r2SCAN gives Sr2PtCuGa4 (Amm2) an elastic constant C44 of 18.5 GPa, an elastic constant C55 of 24.8 GPa and an elastic constant C66 of 53.2 GPa.
r2SCAN gives Sr3Ga4Si2 (C2/m) a Ga 4s orbital occupancy per atom of 1.1, a mean energy of the filled gallium 4s states measured from the Fermi level of -7.20 eV, a Ga 4p orbital occupancy per atom of 2.7, a mean energy of the filled gallium 4p states measured from the Fermi level of -2.78 eV, a Si 3p orbital occupancy per atom of 3.3 and a mean energy of the filled silicon 3p states measured from the Fermi level of -2.92 eV.